We ran DFT-r2SCAN on Hf4C2Se (space group R-3m) and found that its 5d-projected electron count per Hf site in the occupied bands is 2.9, its barycentre of the filled part of the Hf 5d band referenced to the Fermi energy is -3.22 eV, its 2p-projected electron count per C site in the occupied bands is 3.4, its barycentre of the filled part of the C 2p band referenced to the Fermi energy is -3.85 eV, its 4p-projected electron count per Se site in the occupied bands is 4.6 and its barycentre of the filled part of the Se 4p band referenced to the Fermi energy is -5.04 eV.

When Ir3AcBa4O12 (space group C2/m) is calculated with DFT-r2SCAN, the 5p-projected electron count per Ba site in the occupied bands is 5.9, the barium 5p band centre (filled states only, valence band top at zero) is -12.41 eV, the 6d-projected electron count per Ac site in the occupied bands is 1.2, the actinium 6d band centre (filled states only, valence band top at zero) is -3.51 eV, the 5f-projected electron count per Ac site in the occupied bands is 0.6 and the actinium 5f band centre (filled states only, valence band top at zero) is -2.88 eV.

When Sr2PdCuN (space group P4/mmm) is calculated with DFT-r2SCAN, the 4d-projected electron count per Pd site in the occupied bands is 9.8, the barycentre of the filled part of the Pd 4d band referenced to the Fermi energy is -2.26 eV, the 3d-projected electron count per Cu site in the occupied bands is 9.5, the barycentre of the filled part of the Cu 3d band referenced to the Fermi energy is -3.24 eV, the 2p-projected electron count per N site in the occupied bands is 4.7 and the barycentre of the filled part of the N 2p band referenced to the Fermi energy is -2.95 eV.

When Au4YGd3 (space group Pmm2) is calculated with DFT-r2SCAN, the 5d-projected electron count per Au site in the occupied bands is 9.5 and the barycentre of the filled part of the Au 5d band referenced to the Fermi energy is -5.15 eV.

We ran DFT-r2SCAN on Pd3LaSb2 (space group C2/m) and found that its 5d-projected electron count per La site in the occupied bands is 2.1, its barycentre of the filled part of the La 5d band referenced to the Fermi energy is -2.54 eV, its 4f-projected electron count per La site in the occupied bands is 0.2, its barycentre of the filled part of the La 4f band referenced to the Fermi energy is -1.82 eV, its 4d-projected electron count per Pd site in the occupied bands is 9.4 and its barycentre of the filled part of the Pd 4d band referenced to the Fermi energy is -3.13 eV.

We ran r2SCAN+rVV10 on C14H12Ag2N8S2 (space group Aea2) and found that its 4d-projected electron count per Ag site in the occupied bands is 9.9, its silver 4d band centre (filled states only, valence band top at zero) is -2.39 eV, its 2p-projected electron count per C site in the occupied bands is 2.5, its carbon 2p band centre (filled states only, valence band top at zero) is -5.54 eV, its 2p-projected electron count per N site in the occupied bands is 3.4 and its nitrogen 2p band centre (filled states only, valence band top at zero) is -4.31 eV.

When C13H15ClMoO3 (space group P-1) is calculated with r2SCAN+rVV10, the 4d-projected electron count per Mo site in the occupied bands is 4.9, the molybdenum 4d band centre (filled states only, valence band top at zero) is -2.47 eV, the 1s-projected electron count per H site in the occupied bands is 0.7, the hydrogen 1s band centre (filled states only, valence band top at zero) is -5.06 eV, the 2p-projected electron count per C site in the occupied bands is 2.8 and the carbon 2p band centre (filled states only, valence band top at zero) is -5.18 eV.

We ran r2SCAN+rVV10 on U2LiNa3Te6 (space group C2/m) and found that its 6d-projected electron count per U site in the occupied bands is 2.4, its 5f-projected electron count per U site in the occupied bands is 3.0, its uranium 5f band centre (filled states only, valence band top at zero) is -0.67 eV, its 5s-projected electron count per Te site in the occupied bands is 1.7, its tellurium 5s band centre (filled states only, valence band top at zero) is -10.44 eV and its 5p-projected electron count per Te site in the occupied bands is 4.6.

We ran DFT-r2SCAN on Ga4CuCa (space group Cmcm) and found that its 3d-projected electron count per Cu site in the occupied bands is 9.7, its barycentre of the filled part of the Cu 3d band referenced to the Fermi energy is -3.99 eV, its 4s-projected electron count per Ga site in the occupied bands is 1.2, its barycentre of the filled part of the Ga 4s band referenced to the Fermi energy is -6.20 eV, its 4p-projected electron count per Ga site in the occupied bands is 2.3 and its barycentre of the filled part of the Ga 4p band referenced to the Fermi energy is -3.53 eV.

When Cu4GeS4 (space group P21/c) is calculated with DFT-r2SCAN, the 3d-projected electron count per Cu site in the occupied bands is 9.8, the copper 3d band centre (filled states only, valence band top at zero) is -2.30 eV, the 4s-projected electron count per Ge site in the occupied bands is 1.3, the germanium 4s band centre (filled states only, valence band top at zero) is -10.66 eV, the 4p-projected electron count per Ge site in the occupied bands is 2.1 and the 3p-projected electron count per S site in the occupied bands is 4.8.

When ZnNi6Mo (space group P4/mmm) is calculated with DFT-r2SCAN, the 4d-projected electron count per Mo site in the occupied bands is 5.4, the barycentre of the filled part of the Mo 4d band referenced to the Fermi energy is -3.88 eV, the 3d-projected electron count per Ni site in the occupied bands is 8.9, the barycentre of the filled part of the Ni 3d band referenced to the Fermi energy is -2.22 eV, the 3d-projected electron count per Zn site in the occupied bands is 10 and the barycentre of the filled part of the Zn 3d band referenced to the Fermi energy is -7.44 eV.

When NaNi2H3S2O10 (space group C2/m) is calculated with r2SCAN+U, the 2p-projected electron count per O site in the occupied bands is 5.0 and the oxygen 2p band centre (filled states only, valence band top at zero) is -3.73 eV.

We ran DFT-r2SCAN on Au2CuPd (space group P4/mmm) and found that its 4d-projected electron count per Pd site in the occupied bands is 9.5, its barycentre of the filled part of the Pd 4d band referenced to the Fermi energy is -2.13 eV, its 3d-projected electron count per Cu site in the occupied bands is 9.8, its barycentre of the filled part of the Cu 3d band referenced to the Fermi energy is -2.41 eV, its 5d-projected electron count per Au site in the occupied bands is 9.7 and its barycentre of the filled part of the Au 5d band referenced to the Fermi energy is -4.37 eV.

We ran DFT-r2SCAN on Al13Au9Sr4 (space group P-6m2) and found that its 5d-projected electron count per Au site in the occupied bands is 9.6, its barycentre of the filled part of the Au 5d band referenced to the Fermi energy is -5.67 eV, its 3p-projected electron count per Al site in the occupied bands is 2.4 and its barycentre of the filled part of the Al 3p band referenced to the Fermi energy is -3.45 eV.

We ran DFT-r2SCAN on Pd2Co2AsP (space group P4mm) and found that its 4p-projected electron count per As site in the occupied bands is 3.6, its barycentre of the filled part of the As 4p band referenced to the Fermi energy is -5.37 eV, its 3p-projected electron count per P site in the occupied bands is 3.5 and its barycentre of the filled part of the P 3p band referenced to the Fermi energy is -5.85 eV.

We ran r2SCAN+rVV10 on CH5NaO6P2 (space group P21/c) and found that its 1s-projected electron count per H site in the occupied bands is 0.5, its hydrogen 1s band centre (filled states only, valence band top at zero) is -5.63 eV, its 2p-projected electron count per C site in the occupied bands is 3.6, its carbon 2p band centre (filled states only, valence band top at zero) is -3.68 eV, its 3p-projected electron count per P site in the occupied bands is 1.2 and its phosphorus 3p band centre (filled states only, valence band top at zero) is -4.85 eV.

When Ni17Zr2 (space group R-3m) is calculated with DFT-r2SCAN, the 4d-projected electron count per Zr site in the occupied bands is 3.0, the barycentre of the filled part of the Zr 4d band referenced to the Fermi energy is -2.92 eV, the 3d-projected electron count per Ni site in the occupied bands is 8.8 and the barycentre of the filled part of the Ni 3d band referenced to the Fermi energy is -2.20 eV.

We ran r2SCAN+rVV10 on Sr8Bi5Sb (space group I-4) and found that its 6s-projected electron count per Bi site in the occupied bands is 1.8, its barycentre of the filled part of the Bi 6s band referenced to the Fermi energy is -9.69 eV, its 6p-projected electron count per Bi site in the occupied bands is 4.7, its barycentre of the filled part of the Bi 6p band referenced to the Fermi energy is -1.04 eV, its 5s-projected electron count per Sb site in the occupied bands is 1.8 and its barycentre of the filled part of the Sb 5s band referenced to the Fermi energy is -8.04 eV.

When In5MnCa (space group P4/mmm) is calculated with DFT-r2SCAN, the 3d-projected electron count per Mn site in the occupied bands is 5.6, the barycentre of the filled part of the Mn 3d band referenced to the Fermi energy is -3.24 eV, the 5s-projected electron count per In site in the occupied bands is 1.3, the barycentre of the filled part of the In 5s band referenced to the Fermi energy is -5.39 eV, the 5p-projected electron count per In site in the occupied bands is 2.2 and the barycentre of the filled part of the In 5p band referenced to the Fermi energy is -2.97 eV.

When Rh2BaLiAs2 (space group P-3m1) is calculated with DFT-r2SCAN, the 5p-projected electron count per Ba site in the occupied bands is 6.0, the barycentre of the filled part of the Ba 5p band referenced to the Fermi energy is -13.68 eV, the 4d-projected electron count per Rh site in the occupied bands is 8.5, the barycentre of the filled part of the Rh 4d band referenced to the Fermi energy is -2.66 eV, the 4s-projected electron count per As site in the occupied bands is 1.7 and the barycentre of the filled part of the As 4s band referenced to the Fermi energy is -11.58 eV.

When Y3AmS6 (space group P21/m) is calculated with DFT-r2SCAN, the 4d-projected electron count per Y site in the occupied bands is 1.7, the 6d-projected electron count per Am site in the occupied bands is 1.9, the 5f-projected electron count per Am site in the occupied bands is 6.4, the americium 5f band centre (filled states only, valence band top at zero) is -0.89 eV, the 3p-projected electron count per S site in the occupied bands is 4.7 and the sulfur 3p band centre (filled states only, valence band top at zero) is -2.31 eV.

When Ru3Y2Ge (space group R-3m) is calculated with DFT-r2SCAN, the 4p-projected electron count per Ge site in the occupied bands is 2.9 and the barycentre of the filled part of the Ge 4p band referenced to the Fermi energy is -3.80 eV.

When triplite-type Cd2PO4F is calculated with DFT-r2SCAN, the 2p-projected electron count per F site in the occupied bands is 5.8 and the fluorine 2p band centre (filled states only, valence band top at zero) is -3.05 eV.

When BaLaPtTe3 (space group Cmcm) is calculated with r2SCAN+rVV10, the 5p-projected electron count per Ba site in the occupied bands is 6.0, the barycentre of the filled part of the Ba 5p band referenced to the Fermi energy is -13.49 eV, the 5d-projected electron count per La site in the occupied bands is 2.1, the 4f-projected electron count per La site in the occupied bands is 0.2, the barycentre of the filled part of the La 4f band referenced to the Fermi energy is -1.31 eV and the 5d-projected electron count per Pt site in the occupied bands is 9.2.

When ordered Hf0.5Ti0.5O2 (space group P-1) is calculated with DFT-r2SCAN, the 5d-projected electron count per Hf site in the occupied bands is 1.6, the hafnium 5d band centre (filled states only, valence band top at zero) is -3.31 eV, the 3d-projected electron count per Ti site in the occupied bands is 1.9, the titanium 3d band centre (filled states only, valence band top at zero) is -3.08 eV, the 2p-projected electron count per O site in the occupied bands is 4.9 and the oxygen 2p band centre (filled states only, valence band top at zero) is -2.29 eV.

We ran DFT-r2SCAN on Ba2CrNpS6 (space group C2/m) and found that its 5p-projected electron count per Ba site in the occupied bands is 6.0, its barium 5p band centre (filled states only, valence band top at zero) is -12.37 eV, its 3d-projected electron count per Cr site in the occupied bands is 4.7, its chromium 3d band centre (filled states only, valence band top at zero) is -2.39 eV, its 6d-projected electron count per Np site in the occupied bands is 2.8 and its 5f-projected electron count per Np site in the occupied bands is 4.0.

We ran DFT-r2SCAN on YMgRhIn3 (space group Pmma) and found that its 5p-projected electron count per In site in the occupied bands is 2.4 and its barycentre of the filled part of the In 5p band referenced to the Fermi energy is -2.80 eV.

When PrKP4O12 (space group C2/c) is calculated with DFT-r2SCAN, the 3p-projected electron count per K site in the occupied bands is 6.0, the potassium 3p band centre (filled states only, valence band top at zero) is -11.12 eV, the 5d-projected electron count per Pr site in the occupied bands is 1.1, the praseodymium 5d band centre (filled states only, valence band top at zero) is -3.51 eV, the 3p-projected electron count per P site in the occupied bands is 1.1 and the phosphorus 3p band centre (filled states only, valence band top at zero) is -5.68 eV.

We ran r2SCAN+U on VO2 (space group Pca21) and found that its 3d-projected electron count per V site in the occupied bands is 2.9, its vanadium 3d band centre (filled states only, valence band top at zero) is -3.67 eV, its 2p-projected electron count per O site in the occupied bands is 4.9 and its oxygen 2p band centre (filled states only, valence band top at zero) is -4.18 eV.

When Al4RhY2Ge2 (space group I4/mmm) is calculated with DFT-r2SCAN, the 4d-projected electron count per Y site in the occupied bands is 2.2, the barycentre of the filled part of the Y 4d band referenced to the Fermi energy is -2.56 eV, the 4d-projected electron count per Rh site in the occupied bands is 8.5, the barycentre of the filled part of the Rh 4d band referenced to the Fermi energy is -3.75 eV, the 3p-projected electron count per Al site in the occupied bands is 2.0 and the barycentre of the filled part of the Al 3p band referenced to the Fermi energy is -4.07 eV.

We ran r2SCAN+rVV10 on MnTeSe4 (space group P2/m) and found that its 3d-projected electron count per Mn site in the occupied bands is 5.3, its barycentre of the filled part of the Mn 3d band referenced to the Fermi energy is -3.55 eV, its 5s-projected electron count per Te site in the occupied bands is 1.9, its barycentre of the filled part of the Te 5s band referenced to the Fermi energy is -11.83 eV, its 5p-projected electron count per Te site in the occupied bands is 3.2 and its 4p-projected electron count per Se site in the occupied bands is 4.4.

When Ga7Ni16Zr6 (space group Fm-3m) is calculated with DFT-r2SCAN, the 4p-projected electron count per Ga site in the occupied bands is 2.7 and the barycentre of the filled part of the Ga 4p band referenced to the Fermi energy is -3.59 eV.